| Formula | Space group | Method | Result |
|---|---|---|---|
| Cr₂Co₂₁B₆ | Fm3̄m | DFT-r2SCAN | unit cell volume (Z = 4) 1122 Å³; volume per atom 9.670 Å³ |
| cubic NaMgF₃ | - | DFT-PBEsol | unit cell volume 59.64 Å³; number of atoms in the cell 5 |
| Pt₇Sn₈OsS₈ | P1 | DFT-r2SCAN | unit cell volume 467.3 Å³; number of atoms in the cell 24; volume per atom 19.47 Å³ |
| PtNO₂F₆ | Cmmm | rVV10 | unit cell volume (20 atoms) 258.9 Å³ |
| Ir | I4/mmm | MS-B86bl | unit cell volume 28.81 Å³; number of atoms in the cell 2 |
| Ti2RuB2 | P4/mbm | rMS-RPBEl | unit cell volume 109.8 Å³; number of formula units Z 2 |
| Fe₂ZnAl | P4/mmm | PET-OMat-S (machine-learned potential) | unit cell volume 50.41 Å³; number of atoms in the cell 4 |
| corundum-type Ti₂O₃ | - | vdW-DF3-opt2 | unit cell volume (hexagonal axes) 309.3 Å³; number of formula units Z 6 |
| KMg₂BiSe | Pnma | HSE06+D3 | unit cell volume 525.0 Å³; number of atoms in the cell 20 |
| CsAg₂Bi | R3̄m | DFT-r2SCAN | unit cell volume (hexagonal axes) 431.0 Å³; number of formula units Z 3 |
| Cu2ZrSTe2 | C2/m | DFT-HSE06 | unit cell volume 570.3 Å³; number of formula units Z 4 |
| AlB2-type LuB₂ | - | HSE06+D3 | unit cell volume (3 atoms) 32.52 Å³ |
| NbWMn₂ | Fm3̄m | mBEEF | unit cell volume 215.2 Å³; number of atoms in the cell 16 |
| Sc2TcO5 | P42/m | DFT-r2SCAN | unit cell volume (Z = 4) 368.6 Å³; volume per atom 11.52 Å³ |
| Co4GeSi3 | P21 | SevenNet-l3i5 (machine-learned potential) | unit cell volume 180.6 Å³; number of atoms in the cell 16; volume per atom 11.29 Å³ |
| Au₃AgIn₅ | I4̄m2 | DFT-PBEsol | unit cell volume 407.3 Å³; number of atoms in the cell 18 |
| WMo₁₁ | Immm | EAM (force field) | unit cell volume (24 atoms) 376.0 Å³ |
| ZnInPTe | R3m | MACE-MPA-0+D3(BJ) (machine-learned potential) | unit cell volume (hexagonal axes) 323.8 Å³; number of atoms in the cell 12 |
| ScHfZrCu | P4mm | DFT-r2SCAN | unit cell volume 81.12 Å³; number of atoms in the cell 4 |
| RhNiZn₂ | P4/mmm | vdW-DF3-opt2 | unit cell volume 50.36 Å³; number of formula units Z 1 |
| ordered CuGa₀.₅Al₀.₅Te₂ | I4̄ | DFT-r2SCAN | unit cell volume (16 atoms) 437.9 Å³; volume per atom 27.37 Å³ |
| IrTeBr | F-43m | DFT-PBE | unit cell volume (48 atoms) 1387 Å³ |
| FeCr2BiO8 | P-3m1 | PBE+U | unit cell volume (Z = 1) 176.9 Å³ |
| AgCrP₂S₆ | P2/c | r²SCAN+rVV10 | unit cell volume 405.4 Å³; number of formula units Z 2 |